- Li4Ti4Ni5Ge5 in I-4: r²SCAN bulk modulus 129 GPa
- Cr4SiSe8 in F-43m: r2SCAN+U bulk modulus 54 GPa
- Sc2InP in R-3m: r²SCAN bulk modulus 73 GPa
- C13H11BrO2 in P2_1: r2SCAN+rVV10 bulk modulus 14 GPa
- WO3 in I23: r²SCAN bulk modulus 43 GPa [measured: WO3 (P21/c): bulk modulus 27 GPa]
- Hf2CBi in P63/mmc: r²SCAN bulk modulus 137 GPa
- RbInSnBr6 in P312: MACE-MPA-0 (machine-learned potential) bulk modulus 10 GPa
- BiCuMo2O8 in P1: r²SCAN bulk modulus 86 GPa
- Ba3ThTl2Pb6 in P-3m1: r2SCAN+rVV10 bulk modulus 39 GPa
- Co2Ni in P-3m1: r²SCAN bulk modulus 225 GPa
- MgV2O4 in R3m: PET-OMat-S (machine-learned potential) (remark: not the ground state) bulk modulus 160 GPa
- Hf4Co2NiPd in Pmm2, 1/1 superlattice: PET-OMat-S (machine-learned potential) bulk modulus 152 GPa